First-principles data

## As1.5Ni0.5Se3 (P21/c), random alloy
r2SCAN+rVV10 results
remark: The cell didn't keep the structure that is given, since its atoms moved up to 0.9 Å from their sites, so its values are those of a distorted form
cell volume per atom: 24.3 Å3/atom

## InRbBr<sub>6</sub> (P1)
r2SCAN+rVV10 results
formation energy relative to the convex hull: 44 meV atom⁻¹
E<sub>coh</sub> per atom: 2.54 eV per atom
ρ: 3.97 g/cm3

## ZnSc<sub>3</sub>O (C2/m)
r2SCAN meta-GGA results
absorptive part of the interband relative permittivity at 3 eV: 8.2
absorptive part of the interband relative permittivity at 5 eV: 4.5

## half-Heusler PdScSb
r2SCAN meta-GGA results
average LO phonon energy: 28 meV

## β-TeO<sub>2</sub>, Sn<sub>Te</sub> center, in the growth environment that most promotes this defect
r2SCAN+rVV10 with HSE06 band edges results
remark: further charges may be stable
formation energy for E<sub>F</sub> in the middle of the band gap: 2.01 eV

## LaScB12 (P4/mmm)
r2SCAN meta-GGA results
Re(ε) at 633 nm: 3.8
imaginary part of the dielectric constant at a wavelength of 633 nm: 2.3

## Li2TiN2 (P-3m1)
r2SCAN meta-GGA results
ΔE(VB1–VB2): 0.00 eV

## In<sub>2</sub>Ni<sub>4</sub>Mg<sub>3</sub> (P-3m1)
r2SCAN meta-GGA results
nickel 3d occupation number per atom: 9.1
occupied Ni 3d band center relative to the Fermi level: -1.61 eV
indium 5s occupation number per atom: 1.4
occupied In 5s band center relative to the Fermi level: -6.47 eV
indium 5p occupation number per atom: 3.1
occupied In 5p band center relative to the Fermi level: -3.35 eV

## Pd<sub>7</sub>SbAs<sub>2</sub> (I4/mmm)
r2SCAN meta-GGA results
enthalpy of formation: -0.38 eV per atom

## yttrium gallium garnet (Ga<sub>5</sub>Y<sub>3</sub>O<sub>12</sub>), F<sub>O</sub> center, in the growth environment that most promotes this defect
r2SCAN with HSE06 band edges results
formation energy for E<sub>F</sub> in the middle of the band gap: -0.17 eV

## CuZnO<sub>5</sub>As (Pnnm)
r2SCAN meta-GGA results
magnitude of the Zn quadrupole coupling constant: 12.2 MHz
highest pure quadrupole resonance frequency of zinc: 3.43 MHz
EFG V<sub>zz</sub> (As): 11.5 ×10²¹ V/m²
arsenic electric field gradient (EFG) asymmetry parameter: 0.30
magnitude of the As quadrupole coupling constant: 86.1 MHz
highest pure quadrupole resonance frequency of arsenic: 43.7 MHz

## Ca2MnSnO6 (P21/c)
r2SCAN+U results
total magnetic moment per atom: 0.30 Bohr magnetons per atom

## PaFe<sub>2</sub>BiO<sub>8</sub> (I-4m2)
HSE06 hybrid DFT results
calculated E<sub>g</sub>^dir: 0.96 eV

## SnCa<sub>5</sub>Se<sub>6</sub> (C2/m)
r2SCAN+rVV10 results
c<sub>v</sub> at 298 K: 0.361 kJ/(kg K)

## SrK<sub>3</sub>F<sub>5</sub> (P2<sub>1</sub>/m)
r2SCAN meta-GGA results
ρ: 2.99 g/cm3
ΔE vs. competing phases: 31 meV atom⁻¹
E<sub>coh</sub> per atom: 4.31 eV per atom

## RuMn<sub>2</sub>N (R3m)
r2SCAN meta-GGA results
ratio of absorption cross-section to particle volume for a small sphere suspended in water at wavelengths of 400 to 700 nm: 11 μm²/μm³
ratio of absorption cross-section to particle volume for a small sphere suspended in water at wavelengths of 700 to 1350 nm: 4.2 μm²/μm³

## AuAgTiHf (P4mm)
r2SCAN meta-GGA results
average Bader volume per Hf atom: 17.4 Å³
average Bader volume per Ti atom: 13.3 Å³
average Bader volume per Ag atom: 19.5 Å³
average Bader volume per Au atom: 22.4 Å³

## KMg4(PO4)3 (Pnnm)
r2SCAN meta-GGA results
EFG V<sub>zz</sub> (K): 2.57 ×10²¹ V/m²
potassium electric field gradient (EFG) asymmetry parameter: 0.57
magnitude of the K quadrupole coupling constant: 3.74 MHz
highest pure quadrupole resonance frequency of potassium: 1.97 MHz

## ScZrAsP (P4/mmm)
r2SCAN meta-GGA results
lightness (L*): 67
a* value: -1
CIELAB b*: -2
CIE 1976 a,b chroma: 2

## VRbOF<sub>3</sub> (Pbam)
r2SCAN+U results
density-of-states mass of conduction electrons: 24 m0
effective density of states in the conduction band at 300 K: 2.9e+21 per cm³
E(next same-spin CB) − E(lowest CB): 0.00 eV
density-of-states mass m<sub>d</sub>* for holes: 41 m0
effective density of states in the valence band at 300 K: 6.5e+21 per cm³
splitting between the top valence band and the next same-spin band: 0.00 eV

## PdTi (P4/mmm)
r2SCAN meta-GGA results
G-modulus: 63.8 GPa
elastic modulus: 170 GPa
ν: 0.33
ρ: 8.30 g/cm3
bulk modulus of elasticity: 165 GPa
universal elastic anisotropy (A<sub>U</sub>): 1.2

## amorphous SiO2, Tl on Si's site
HSE06 hybrid DFT results
remark: this method failed its lab check; a learned potential made the glass; HSE06 spreads holes too much in silica
SD of the (0/-1) level above E<sub>V</sub> over sites: 0.17 eV
SD of the (-1/-2) level above E<sub>V</sub> over sites: 0.52 eV

## Al<sub>2</sub>NiTi (Cmcm), cell parameters taken from ScNiAl<sub>2</sub>
r2SCAN+rVV10 results
D(E) averaged from about 0.2 eV below to about 0.2 eV above E<sub>F</sub>: 0.642 states/eV per atom

## V2Au (C2/m)
r2SCAN+SOC results
D(E) averaged from about 0.2 eV below to about 0.2 eV above E<sub>F</sub>: 0.941 states/eV per atom